{"compound": "TaMn₂Ga₅", "space_group": "I4/mmm, tetragonal", "method": "r2SCAN + spin-orbit coupling", "μ₀M_spin [T]": 0.60}
{"compound": "ordered Cs₀.₅Rb₀.₅Li₂Sb", "space_group": "Pmm2, orthorhombic", "method": "r2SCAN + spin-orbit coupling", "energy separation of the spin-split valence bands [meV]": 0.00, "conduction band spin-splitting energy [meV]": 0.00, "conduction-band spin-splitting constant α [eV Å]": 0.09}
{"compound": "RhPdZnAl", "space_group": "P4mm", "system": "at 12 GPa", "method": "DFT-r2SCAN", "lattice parameter a [angstrom]": 2.966, "cell parameter along the c axis [angstrom]": 5.840, "density [g cm⁻³]": 9.754, "average nearest-neighbor distance ⟨dNN⟩ [angstrom]": 2.536, "shortest Zn nearest-neighbour distance [angstrom]": 2.562, "d_max from Zn to its first coordination shell [angstrom]": 2.999}
{"compound": "ZrPd₃Si₂", "space_group": "P6/mmm, hexagonal", "method": "BEEF-vdW", "calculated band gap [eV]": 0.00}